First-principles data

We ran r2SCAN+rVV10 with HSE06 band edges on a Ga-on-Ge substitution (Ga_{Ge}) in triclinic ordered GeSe₀.₇₅S₀.₂₅ in P-1 (Wyckoff site 2i, x = 0.24, y = 0.87, z = 0.38) and found that its (+/0) CTL above the VBM is 0.31 eV, its (+/0) CTL below the CBM is 1.15 eV, its (0/−) CTL above the VBM is 0.45 eV and its (0/−) CTL below the CBM is 1.00 eV. We ran HSE06 on interstitial Zn (Znᵢ) in LiNbO3-type ZnSnO₃ (remark: further charges may be stable) and found that its (2+/+) CTL above the VBM is 3.09 eV, its (2+/+) CTL below the CBM is 0.05 eV, its (+/0) CTL above the VBM is 3.13 eV and its (+/0) CTL below the CBM is 0.01 eV. We ran DD-RSH-CAM on Si on Ga's site in CuGaOS in P21/c and found that its (+/0) CTL above the VBM is 2.08 eV and its (+/0) CTL below the CBM is 0.03 eV. We ran r2SCAN+rVV10 with HSE06 band edges on Sr on Ag's site in AgGaTeSe in Cc and found that its (+/0) CTL above the VBM is 1.28 eV and its (+/0) CTL below the CBM is 0.01 eV. We ran HSE06 on interstitial Ca (Caᵢ) in β-CaB₄O₇ (remark: further charges may be stable) and found that its (2+/+) CTL above the VBM is 6.06 eV, its (2+/+) CTL below the CBM is 2.53 eV, its (+/0) CTL above the VBM is 7.25 eV and its (+/0) CTL below the CBM is 1.34 eV. We ran HSE06 on a Te-on-P antisite defect (Te_{P}) in tetragonal AgIn₃P₂Te₂ in P-4m2 and found that its (+/0) CTL above the VBM is 0.72 eV and its (+/0) CTL below the CBM is 0.00 eV. When a Mg-on-Na substitution (Mg_{Na}) in rhombohedral Na₃Sn₂ClF₆ in R-3c (at (0, 0, 0) on the 6b Wyckoff position) is calculated with r2SCAN with HSE06 band edges, the (+/0) CTL above the VBM is 3.03 eV and the (+/0) CTL below the CBM is 1.21 eV. We ran HSE06 on Pd vacancy in Rb2Pd3Se4 in Fddd (site 8a at 0.12 0.12 0.12) and found that its (−/2−) CTL above the VBM is 1.17 eV and its (−/2−) CTL below the CBM is 0.46 eV. We ran HSE06 on an O-on-F antisite defect (O_{F}) in topaz-type Al₂GeO₄F₂ and found that its (+/0) CTL above the VBM is 0.04 eV, its (+/0) CTL below the CBM is 6.43 eV, its (0/−) CTL above the VBM is 2.81 eV and its (0/−) CTL below the CBM is 3.66 eV. We ran DD-RSH-CAM on a Cr-on-Li substitution (Cr_{Li}) in rhombohedral Li₈PbO₆ in R-3 (remark: further charges may be stable) and found that its (4+/3+) CTL above the VBM is 0.32 eV, its (4+/3+) CTL below the CBM is 5.53 eV, its (3+/2+) CTL above the VBM is 3.62 eV, its (3+/2+) CTL below the CBM is 2.24 eV, its (2+/+) CTL above the VBM is 3.71 eV and its (2+/+) CTL below the CBM is 2.14 eV. We ran r2SCAN on an O-on-As substitution paired with a B-on-Ga substitution (O_{As}–B_{Ga}) in GaAs (remark: B_Ga–O_As(-3) has rearranged away from the named sites) and found that its (−/3−) CTL above the VBM is 0.87 eV. When B on Si's site next to Te on Si's site in diamond cubic Si in Fd-3m is calculated with HSE06, the (+/0) CTL above the VBM is 1.04 eV and the (+/0) CTL below the CBM is 0.10 eV.